HSEsol gives AsGa3In3P5 (Pm) a theoretical smallest direct gap of 1.638 eV.

r2SCAN+D3(BJ) predicts that CS2 (Cmce) has a theoretical smallest direct gap of 3.233 eV.